{"compound": "U3F12·H2O", "space_group": "Cm, No. 8", "method": "r2SCAN+U", "formation energy per atom [eV per atom]": -3.5}
{"compound": "ScNiCu4", "space_group": "F-43m, No. 216", "method": "DFT (r2SCAN)", "unscreened free-electron (Drude) plasma energy [eV]": 4.45, "first (lowest) plasmon energy [eV]": 9.52, "−Re(ε)/Im(ε) at a wavelength of 633 nm": 0.64, "percentage of solar radiation absorbed by an opaque slab [%]": 37, "visible light transmittance of a 10 nm film [%]": 27, "mean imaginary dielectric constant ε₂ due to interband transitions at wavelengths of 800 to 2500 nm": 39}
{"compound": "Pd on AlN(10-10)", "method": "r2SCAN with HSE06 band edges", "remark": "this method failed its lab check", "electron barrier height [eV]": 3.59, "hole barrier height [eV]": 2.02}
{"compound": "Pmn2_1 Ag3PS4(100) covered by Pn-3m SiC2N4(100)", "method": "r2SCAN+rVV10", "work of separation [J/m²]": 1.19, "minimum atom–atom distance between film and substrate [Å]": 2.17, "dipole potential step across the interface [eV]": 1.37}